HSE06 run on Ba5Ru2O9Br2 in P63/mmc finished: computed minimum direct band gap = 2.85 eV
r2SCAN+rVV10 run on TlAgInCl6 in C2 finished: electron effective mass m_n* (density of states) = 14 m_e, effective density of states at the conduction band edge at 300 K = 1.3e+21 cm^-3, separation between the lowest conduction band and the next one of the same spin = 2.79 eV, effective mass of a hole (m*_h) = 3.3 m_e, DOS effective mass m*_DOS (holes) = 3.7 m_e, hole effective density of states (Nv) at 300 K = 1.8e+20 cm^-3
r2SCAN run on Si-Sr-Ge-Mg-O glass (cation ratio Si:Sr:Ge:Mg = 65:16:10:9) (remark: a learned potential made the glass) finished: ε(0) = 6.29
r2SCAN run on CaS3O10 in P21/c, #14 finished: single-axis rms displacement u_rms (Ca, 298 K) = 0.104 Å, single-axis rms displacement u_rms (S, 298 K) = 0.102 Å, single-axis rms displacement u_rms (O, 298 K) = 0.144 Å
r2SCAN+rVV10 with HSE06 band edges run on Ti9Se2(010)/Ba4Sb2O(001) (remark: this method failed a lab check: a barrier's change between two metals on one substrate) finished: Φ_Bn = 0.04 eV, Φ_Bp = 0.91 eV
r2SCAN run on CaMgTi2O6 in R3, #146 finished: V_zz(Ca) = 2.36 ×10²¹ V/m², calcium electric field gradient (EFG) asymmetry parameter = 0.00, Ca quadrupolar coupling constant C_Q (absolute value) = 2.33 MHz, maximum calcium nuclear quadrupole resonance (NQR) frequency = 0.499 MHz, V_zz(Mg) = -0.015 ×10²¹ V/m², magnesium electric field gradient (EFG) asymmetry parameter = 0.00
PET-OMat-S+D3(BJ) (machine-learned potential) run on ordered Al0.5Ga0.5S in Cm, #8 finished: lowest optical phonon frequency at Γ (imaginary shown as negative) = 65.82 1/cm
r2SCAN+rVV10 with HSE06 band edges run on Sr3BiN(110)/ZrSe3(001) stack finished: conduction band offset (Sr3BiN relative to ZrSe3) = 0.38 eV